Task: estimate the DFT-r2SCAN result for χ-WCo₃ (T = 300 K).
Answer: third- to second-order force ratio F3/F2 in percent at classical thermal displacements 12, percentage contribution of four-phonon processes to the scattering of heat-carrying phonons 5 and coherence contribution to lattice thermal conductivity in percent 1

Q: What does r2SCAN with HSE06 band edges give for substitutional tin on the bismuth site (Sn_Bi) in bismuth tetratitanate [C2/c]?
A: The (+/−) defect level above the top of the valence band is 2.03 eV and the (+/−) defect level below the bottom of the conduction band is 1.56 eV.

Task: estimate the DFT-r2SCAN result for Ag₄Bi₃InS₈ [R3̄m].
Answer: unsigned quadrupole coupling constant (QCC) of In 14.8 MHz and position of the highest-frequency peak in the indium NQR spectrum 2.43 MHz

Task: estimate the DFT-HSE06 result for TiPtPdZn [I4̄m2] (fixed ScPtPdZn cell).
Answer: N(E) within ~0.2 eV of EF 0.226 states/eV per atom and Fermi-surface average of vF 2.975 10⁵ m/s

Q: What does DFT-r2SCAN give for ScTiNbB6 [P6mm]?
A: The intraband plasma energy at the r2SCAN level is 2.76 eV, the line resistivity at 8 nm linewidth and 300 K (square cross-section, r2SCAN) is 42.6 μΩ-cm, the r2SCAN electron-phonon resistivity at 77 K in the Ziman approximation is 0.59 μΩ-cm, the r2SCAN Drude scattering time τ at 300 K is 45.4 fs, the r2SCAN phonon-limited TCR at 300 K is 0.532 % per K and the ρ_max/ρ_min over crystal directions in r2SCAN is 1.02.

Task: estimate the DFT-PBEsol result for Fr₃Cs₃H₂F₄ [C2/m].
Answer: calculated electronic band gap 2.7 eV

Task: estimate the PET-MAD-S 1.6 (machine-learned potential) result for BaPd2Sb2 [I4/mmm].
Answer: volume 25 Å^3/atom

Task: estimate the DFT-PBEsol result for YCuSnSe2S [Cc] (+2.4% biaxial strain in the (100) plane, other dimensions held) (remark: without LO-TO splitting).
Answer: maximum zone-center phonon frequency (no LO-TO splitting) 260 cm^-1

Q: What does r2SCAN shifted to the HSE06 gap give for Fr₂NaAl₃F₁₂ [R3̄m]?
A: The static refractive index n(0) is 1.45, the ε∞ is 2.11, the index of refraction n for 589 nm light is 1.46, the Δn(λ → ∞) is 0.003, the double refraction for 589 nm light is 0.003 and the Abbe's number is 110.

Task: estimate the DFT-HSE06 result for barium iron tantalate [P4/mmm] (+1.6% equibiaxial strain in (001)) (remark: not the ground state).
Answer: highest spin magnetic moment among all atomic sites 4.241 Bohr magnetons

Q: What does r2SCAN+U give for Cu₃PdO₃ [C2/c] (temperature: 300) (remark: without scattering by spins)?
A: The maximum directional κL at 300 K from the r2SCAN+U phonon Boltzmann transport equation is 15.23 W m-1 K-1, the average lattice thermal conductivity of the isotopically pure crystal at 300 K (BTE, r2SCAN+U) is 14.29 W m-1 K-1, the κL along a at 300 K (BTE, r2SCAN+U) is 15.13 W m-1 K-1, the r2SCAN+U phonon thermal conductivity in the b direction at 300 K from the Boltzmann transport equation is 13.80 W m-1 K-1 and the phonon thermal conductivity in the c direction at 300 K from the BTE with r2SCAN+U force constants is 14.13 W m-1 K-1.

Q: What does r2SCAN+SOC give for substitutional cesium on the barium site (Cs_Ba) (site 1 of 3) in Ba₆Ga₂O [P2₁/c] (on 1 of 24 sublattice sites)?
A: The N(E) within ~0.4 eV of EF is 0.885 states/eV per atom.

Task: estimate the DFT-r2SCAN result for SrLa₃Zn₄ [P4/mmm].
Answer: magnetisation μ0M 0.015 T and degree of spin polarisation at the Fermi energy -3 %

Task: estimate the r2SCAN+rVV10 result for trigonal Te(101̄0) on TiO₂(110) (P4₂/mnm), lattice match 2.
Answer: ideal work of separation 0.262 J/m², shortest interatomic distance across the interface 2.85 angstrom and interfacial dipole energy -0.546 eV

Q: What does DFT-r2SCAN give for FeNi5Al6 [Cmmm]?
A: The iron 3d density of states at the Fermi energy per eV per iron atom is 0.62, the nickel 3d density of states at the Fermi energy per eV per nickel atom is 0.38 and the aluminum 3p density of states at the Fermi energy per eV per aluminum atom is 0.20.

Task: estimate the r2SCAN+rVV10 result for CsLaMgI6 [P312].
Answer: valence-band hole effective mass within the ab plane 3.1 mₑ and hole effective mass along c 15 mₑ

Task: estimate the DFT-r2SCAN result for La₃B₂N₅ [P2₁/c].
Answer: effective mass of holes at 24° to the ab-plane normal 2.7 mₑ, hole effective mass along the b axis 2.8 mₑ and mh* at 15° from [101] 3.5 mₑ

Task: estimate the DFT-r2SCAN result for Ba₈Mg₂In [Immm].
Answer: magnetic moment 0.3 μ_B/atom

Task: estimate the r2SCAN+U result for Ba(VO)₂(AsO₄)₂ [Cc].
Answer: electron band mass 8.90 mₑ

Task: estimate the DFT-r2SCAN result for Hf₆RhZn₅ [Immm].
Answer: intraband plasma frequency 2.26 eV, Fermi velocity vF (rms) 2.70 ×10⁵ m/s, ρ0λ product 27.8 ×10⁻¹⁶ Ω m², ωp,min 2.12 eV, maximum plasma energy ħω_p 2.44 eV and electrical resistivity times electron mean free path (ρ·λ) for transport along the best axis 23.5 ×10⁻¹⁶ Ω m²

Task: estimate the DFT-r2SCAN result for the (211) surface of AgPt2O6 [P42/mnm].
Answer: γ_surf 1.2 J/m²

Task: estimate the r2SCAN+rVV10 with HSE06 band edges result for substitutional selenium on the tellurium site (Se_Te) in TiGeTe₆ [C2/m] (4i site, fractional coordinates 0.37, 0, 0.54, growth regime where this defect forms most readily).
Answer: E_form (EF at midgap) 0.29 eV

Task: estimate the DFT-r2SCAN result for Hf₅Te₄ [I4/m] (T = 300 K).
Answer: median mean free path of heat-carrying phonons 32 nm, median speed of heat-carrying phonons 1.7 km s⁻¹ and median phonon scattering time for heat-carrying modes 17 ps

Q: What does r2SCAN+rVV10 give for cubic ZrN(100) on cubic CaO(100) (remark: this method failed a lab check: work of separation)?
A: The ideal work of separation is 2.55 J/m².

Q: What does DFT-r2SCAN give for a (0 0 1)-oriented surface of CaW₂O₆ [Pmn2₁] (top layer 2 O, then O)?
A: The avg. surface energy γs is 1.51 J/m² and the average isotropic surface stress (positive = tensile) is 0.5 N/m.

Q: What does optPBE-vdW give for Mo3VS7Te [Pm]?
A: The calculated electronic band gap is 0.0 eV.

Task: estimate the DFT-r2SCAN result for Ag3Au2Zn2 [Immm].
Answer: average Bader volume of Ag 17.0 Å^3, average Bader volume of Au 19.6 Å^3 and average Bader volume of Zn 13.3 Å^3

Task: estimate the r2SCAN+U result for BeRh₂O₄ [Pnma].
Answer: four-phonon contribution to the total scattering rate of heat-carrying phonons at 300 K (BTE, r2SCAN+U) 1.6 %

Q: What does r2SCAN+U give for BaSr₂CoO₅ [I4/mcm]?
A: The distance to the convex hull is 0.0 meV atom⁻¹ and the density ρ is 5.42 g/cm^3.

Task: estimate the DFT-r2SCAN result for Ti6Ni5Ga [P-1].
Answer: enthalpy of formation -0.4 eV atom⁻¹

Q: What does r2SCAN with HSE06 band edges give for substitutional neodymium on the barium site (Nd_Ba) in Ba₄Sb₆O₁₉ [I23] (remark: further charges may be stable; 4f levels left out)?
A: The (+/0) defect level below the bottom of the conduction band is 0.05 eV.

Task: estimate the r2SCAN and HSE06 result for gadolinium digermanate [P4₁2₁2].
Answer: vibrational frequency with the highest IR intensity 668 cm^-1, intensity of the strongest infrared line 1759 km/mol, total intensity of the IR-active modes 7974 km/mol and max. polar LO freq. 887 cm^-1